{"formula": "Al3VZr2", "sg": "R-3m, #166", "xc": "r²SCAN", "largest atomic moment [μB]": 2.08, "magnetisation [T]": 0.00, "size of the spin polarisation at Fermi level [%]": 0.00, "lead of parallel spins over the best other order [meV per magnetic atom]": -347}
{"formula": "V3As2Se3", "sg": "P1, #1", "xc": "r2SCAN+rVV10", "largest atomic moment [μB]": 2.22, "magnetisation [T]": 0.00}
{"formula": "HfMg2Sc2", "sg": "R-3m, #166", "xc": "r²SCAN", "remark": "the magnetic order is undecided", "largest atomic moment [μB]": 0.24, "magnetisation [T]": 0.10, "size of the spin polarisation at Fermi level [%]": 9, "lead of parallel spins over the best other order [meV per magnetic atom]": 1}
{"formula": "Co4SmB", "sg": "P6/mmm, #191", "xc": "r²SCAN", "remark": "4f moments left out; the magnetic order is undecided", "largest atomic moment [μB]": 1.92, "magnetisation [T]": 0.68, "size of the spin polarisation at Fermi level [%]": 29, "experiment": "saturation moment per atom 0.527 μB"}
{"formula": "RuAuLaO4", "sg": "Pmc21, #26", "xc": "r2SCAN+U", "largest atomic moment [μB]": 1.51, "magnetisation [T]": 0.00, "size of the spin polarisation at Fermi level [%]": 0.00, "lead of parallel spins over the best other order [meV per magnetic atom]": -95}
{"formula": "Al6Mn3C2", "sg": "C2, #5", "xc": "r²SCAN", "largest atomic moment [μB]": 3.38, "magnetisation [T]": 0.00, "size of the spin polarisation at Fermi level [%]": 0.00, "lead of parallel spins over the best other order [meV per magnetic atom]": -9}
{"formula": "In2Co3O8", "sg": "C2/m, #12", "xc": "PBEsol", "largest atomic moment [μB]": 0.33, "magnetisation [T]": 0.09, "size of the spin polarisation at Fermi level [%]": 93, "lead of parallel spins over the best other order [meV per magnetic atom]": 4}
{"formula": "MoMn3O6", "sg": "R-3, #148", "xc": "r2SCAN+U", "largest atomic moment [μB]": 4.10, "magnetisation [T]": 0.50, "lead of parallel spins over the best other order [meV per magnetic atom]": -7}
{"formula": "Ag15InSn7TcSe8S16", "sg": "P1", "xc": "r²SCAN", "largest atomic moment [μB]": 3.17, "magnetisation [T]": 0.00, "lead of parallel spins over the best other order [meV per magnetic atom]": -3}
{"formula": "Bi2MnZr4", "sg": "I4/mcm, #140", "xc": "r²SCAN", "largest atomic moment [μB]": 2.65, "magnetisation [T]": 0.00, "size of the spin polarisation at Fermi level [%]": 0.00, "lead of parallel spins over the best other order [meV per magnetic atom]": -25}
{"formula": "Fe5Si2S", "sg": "R-3m, #166", "xc": "r²SCAN", "largest atomic moment [μB]": 3.33, "magnetisation [T]": 0.15, "size of the spin polarisation at Fermi level [%]": 42, "lead of parallel spins over the best other order [meV per magnetic atom]": -12}
{"formula": "Ag2LiF6", "sg": "C2/c, #15", "xc": "r²SCAN", "largest atomic moment [μB]": 0.81, "magnetisation [T]": 0.00}
{"formula": "Ir3Fe4", "sg": "C2/m, #12", "xc": "r²SCAN", "largest atomic moment [μB]": 3.14, "magnetisation [T]": 1.80, "size of the spin polarisation at Fermi level [%]": 30}
{"formula": "Fe3BiO6", "sg": "Pc, #7", "xc": "r2SCAN+U", "largest atomic moment [μB]": 3.92, "magnetisation [T]": 0.00, "lead of parallel spins over the best other order [meV per magnetic atom]": -219}
{"formula": "Sn3Sr5", "sg": "P63/mcm, #193", "xc": "r²SCAN", "remark": "the magnetic order is undecided", "largest atomic moment [μB]": 0.15, "magnetisation [T]": 0.01, "size of the spin polarisation at Fermi level [%]": 6}
{"formula": "Ni2CoP", "sg": "I-4, #82", "xc": "PBEsol", "largest atomic moment [μB]": 1.17, "magnetisation [T]": 0.00, "size of the spin polarisation at Fermi level [%]": 0.00, "lead of parallel spins over the best other order [meV per magnetic atom]": -20}